formula; symmetry; case; functional; result
FeTa2Te6; C2/m, No. 12; -; PET-OMat, harmonic, on a structure that the potential relaxed and DFT didn't; "ratio of the lowest phonon gap's upper edge to its lower (1 if there is no gap) by a learned potential 1.05; zero-point energy by a learned potential 21.8 meV per atom; vibrational entropy at 298 K by a learned potential 380.7 J/(mol K)"
Mg6As; Pmmn, No. 59; -; PET-MAD, harmonic, on a structure that the potential relaxed and DFT didn't; "ratio of the lowest phonon gap's upper edge to its lower (1 if there is no gap) by a learned potential 1; zero-point energy by a learned potential 34.2 meV per atom; vibrational entropy at 298 K by a learned potential 214.2 J/(mol K)"
Sr3Cu2O4; Cmcm, No. 63; -; PET-OMat, harmonic, on a structure that the potential relaxed and DFT didn't; "ratio of the lowest phonon gap's upper edge to its lower (1 if there is no gap) by a learned potential 1.01; zero-point energy by a learned potential 41.4 meV per atom; vibrational entropy at 298 K by a learned potential 253.8 J/(mol K)"
Sc3Pt8Al19; P63/mmc, No. 194; element: Sc; a learned potential, harmonic, on a structure that the potential relaxed and DFT didn't; "ratio of the lowest phonon gap's upper edge to its lower (1 if there is no gap) by a learned potential 1.08; zero-point energy by a learned potential 42.2 meV per atom; vibrational entropy at 298 K by a learned potential 816 J/(mol K); mean frequency of Sc's vibrations by a learned potential 170 cm⁻¹; root-mean-square displacement of Sc along one axis at 298 K by a learned potential 0.090 Å"
CoNiB2; P21/m, No. 11; -; a learned potential, harmonic, on a structure that the potential relaxed and DFT didn't; "ratio of the lowest phonon gap's upper edge to its lower (1 if there is no gap) by a learned potential 1.43; zero-point energy by a learned potential 74.4 meV per atom; vibrational entropy at 298 K by a learned potential 64.4 J/(mol K)"
Bi2PtO6; P321, No. 150; -; PET-MAD, harmonic, on a structure that the potential relaxed and DFT didn't; "ratio of the lowest phonon gap's upper edge to its lower (1 if there is no gap) by a learned potential 1.3; zero-point energy by a learned potential 57.4 meV per atom; vibrational entropy at 298 K by a learned potential 216.9 J/(mol K)"
Ba2Cu2Se3; P4212, No. 90; -; PET-MAD, harmonic, on a structure that the potential relaxed and DFT didn't; "ratio of the lowest phonon gap's upper edge to its lower (1 if there is no gap) by a learned potential 1; zero-point energy by a learned potential 22.4 meV per atom; vibrational entropy at 298 K by a learned potential 299.6 J/(mol K)"
LaMg11Zn; C2/m, No. 12; element: La; a learned potential, harmonic, on a structure that the potential relaxed and DFT didn't; "ratio of the lowest phonon gap's upper edge to its lower (1 if there is no gap) by a learned potential 1; zero-point energy by a learned potential 31.1 meV per atom; vibrational entropy at 298 K by a learned potential 434 J/(mol K); mean frequency of La's vibrations by a learned potential 81 cm⁻¹; root-mean-square displacement of La along one axis at 298 K by a learned potential 0.101 Å"